NdAlO3 (neodymium aluminum oxide) in R-3c, no. 167
functional: r²SCAN
formation energy: -3.60 eV per atom
experiment: formation enthalpy -1794.1 kJ/mol, or -3.7189 eV/atom (perovskite, 298 K)

SiS2 in P3221, no. 154, P = 3 GPa
functional: HISS
calculated band gap: 3.82 eV

SbAsSe3 in Pnma, no. 62
functional: r²SCAN+rVV10
mean phonon frequency (Sb): 98 cm-1
mean phonon frequency (As): 124 cm-1
mean phonon frequency (Se): 127 cm-1

BaAuGa2Sn in Imm2
functional: r²SCAN
states at the Fermi level: 0.35 per eV per atom

rhombohedral CuGaO2(01-12)/β-PbF2(110)
functional: r²SCAN+rVV10 with HSE06 band edges
valence offset (film less substrate): 2.77 eV
conduction offset (film less substrate): -0.217 eV

Cu3Ag3P2S8 in P1, no. 1
functional: r²SCAN
band centre from the valence band top (filled shells, S 3p): -4.10 eV

SrWO4 (strontium tungsten oxide) in C2/c, no. 15, Co dopant on a W site (CoW), 1-in-4 replacement
functional: r²SCAN+rVV10
substitution energy: 8.91 eV

BaSr2RuO6 (barium strontium ruthenium oxide) in P21/c, no. 14
functional: r²SCAN
elastic constant (C11): 149 GPa
elastic constant (C12): 88.9 GPa
elastic constant (C13): 74.9 GPa
elastic constant (C22): 163 GPa
elastic constant (C23): 48.8 GPa
elastic constant (C33): 138 GPa